Simulation summary

When 4H-GeC (P6_3mc, no. 186) is calculated with N12, the cell volume V is 93.41 Å³, the number of atoms in the cell is 8 and the volume per atom is 11.68 Å³.
When strontium bismuth iodide (Sr3BiI3) (Pm-3m, no. 221) is calculated with PBE, the cell volume V (7 atoms) is 308.6 Å³ and the volume per atom is 44.09 Å³.
When Cu2CdSiTe2S2 (C2, no. 5) is calculated with r2SCAN, the cell volume V (Z = 2) is 371.5 Å³.
When Ti2Mo2CN (Imm2, no. 44) is calculated with PET-OMAD-S (machine-learned potential), the cell volume V is 146.4 Å³, the number of atoms in the cell is 12 and the volume per atom is 12.20 Å³.
We ran r2SCAN on tin sulfide (SnS2) (Fd-3m, no. 227) and found that its cell volume V (48 atoms) is 1135 Å³.
We ran r2SCAN on LiMgTiRuO6 (R3, no. 146) and found that its cell volume V (hexagonal axes) is 301.5 Å³ and its number of atoms in the cell is 30.
When Ca3In (Fm-3m) is calculated with PBE, the cell volume V is 525.3 Å³ and the number of formula units Z is 4.
We ran r2SCAN on Ge2IrO6 (P21/c) and found that its cell volume V (Z = 2) is 176.2 Å³.